BaCdPF (space group P4/nmm)
functional: r2SCAN+rVV10, without spin-orbit coupling, over all directions
mean electron effective mass: 0.30 electron masses

Ca5SeS4 (space group C2/m), hole-type charge carriers
functional: r2SCAN with spin–orbit coupling
highest power factor over relaxation time (with a coefficient of at least 100 microvolt per K, 300 K): 5.7 ×10¹⁰ W/(m K² s)